Simulation summary

Y<sub>3</sub>Ge<sub>5</sub> (Fdd2)
functional: r²SCAN
stiffness matrix element C<sub>11</sub>: 157 GPa
stiffness matrix element C<sub>12</sub>: 30.2 GPa
stiffness matrix element C<sub>13</sub>: 45.1 GPa
stiffness matrix element C<sub>22</sub>: 142 GPa
stiffness matrix element C<sub>23</sub>: 53.1 GPa
stiffness matrix element C<sub>33</sub>: 152 GPa

Bi<sub>2</sub>SnHg (R-3m)
functional: r²SCAN+rVV10
stiffness matrix element C<sub>11</sub>: 78.9 GPa
stiffness matrix element C<sub>12</sub>: 37.1 GPa
stiffness matrix element C<sub>13</sub>: 49.4 GPa
stiffness matrix element C<sub>33</sub>: 63.0 GPa
stiffness matrix element C<sub>44</sub>: 35.2 GPa
stiffness matrix element C<sub>14</sub>: 18.9 GPa

AuMg<sub>3</sub>Ba<sub>4</sub> (P4/mmm)
functional: r²SCAN
stiffness matrix element C<sub>11</sub>: 31.8 GPa
stiffness matrix element C<sub>12</sub>: 12.8 GPa
stiffness matrix element C<sub>13</sub>: 16.0 GPa
stiffness matrix element C<sub>33</sub>: 27.5 GPa
stiffness matrix element C<sub>44</sub>: 13.3 GPa
stiffness matrix element C<sub>66</sub>: 15.7 GPa

ScRbHBP<sub>2</sub>O<sub>9</sub> (P-1)
functional: r²SCAN
stiffness matrix element C<sub>24</sub>: -11.4 GPa
stiffness matrix element C<sub>25</sub>: 4.2 GPa
stiffness matrix element C<sub>26</sub>: -4.3 GPa
stiffness matrix element C<sub>34</sub>: -18.9 GPa
stiffness matrix element C<sub>35</sub>: 9.8 GPa
stiffness matrix element C<sub>36</sub>: -11.8 GPa

SnMnCu<sub>2</sub>Te<sub>2</sub>Se<sub>2</sub> (C2)
functional: r²SCAN+rVV10
stiffness matrix element C<sub>46</sub>: -0.7 GPa

Ba8Ni2Au (C2/m)
functional: r²SCAN
stiffness matrix element C<sub>46</sub>: 0.9 GPa

K4NaI5 (R-3m)
functional: r²SCAN+rVV10
stiffness matrix element C<sub>11</sub>: 23.6 GPa
stiffness matrix element C<sub>12</sub>: 8.4 GPa
stiffness matrix element C<sub>13</sub>: 12.0 GPa
stiffness matrix element C<sub>33</sub>: 21.7 GPa
stiffness matrix element C<sub>44</sub>: 12.5 GPa
stiffness matrix element C<sub>14</sub>: 5.3 GPa

orthorhombic perovskite CrScO<sub>3</sub>
functional: r²SCAN+U
stiffness matrix element C<sub>44</sub>: 80.4 GPa
stiffness matrix element C<sub>55</sub>: 131 GPa
stiffness matrix element C<sub>66</sub>: 112 GPa